First-principles data

Compound & Symmetry & Functional & Remark & Result \\
\hline
CuC$_{10}$N$_2$H$_8$Br$_4$ & #2 & r2SCAN+rVV10 & - & cell volume 337.8 Å³; number of formula units Z 1 \\
Y$_6$PtAs$_2$S$_3$ & #12 & r²SCAN & - & cell volume 552.0 Å³; number of formula units Z 2 \\
Hf$_2$PS$_2$ & #12 & r2SCAN+D3(BJ) & - & cell volume (Z = 2) 202.0 Å³; volume per atom 20.20 Å³ \\
Li$_4$Mn$_{11}$O$_{24}$ & #12 & r2SCAN+U & - & unit cell volume (78 atoms) 817.4 Å³; volume per atom 10.48 Å³ \\
Al$_2$AsN & #115 & PBEsol & - & unit cell volume 62.35 Å³; number of formula units Z 1 \\
TiTe$_2$ & #166 & r2SCAN+rVV10 & - & conventional cell volume (hexagonal axes) 254.3 Å³; number of formula units Z 3 \\
CaNiSi$_2$ & #194 & r²SCAN & - & volume of the conventional unit cell (Z = 2) 137.7 Å³ \\
Ti$_6$N$_2$O & #162 & r2SCAN+D3(BJ)-ATM & - & cell volume V 109.2 Å³; number of formula units Z 1 \\
CeBiThF$_4$ & #186 & r2SCAN+U & - & volume of the conventional unit cell 250.5 Å³; number of formula units Z 2; volume per atom 17.89 Å³ \\
Mn$_2$RuSi & #216 & PBEsol & doubtful & volume of the conventional unit cell 186.7 Å³; number of formula units Z 4 \\
InGaTe$_2$ & #187 & MACE-MPA-0+D3(BJ) (machine-learned potential) & - & unit cell volume 253.1 Å³; number of formula units Z 2 \\
InGa2N3 & Cmc21 & GFN1-xTB (tight binding) & - & cell volume V 339.7 Å³; number of atoms in the cell 24 \\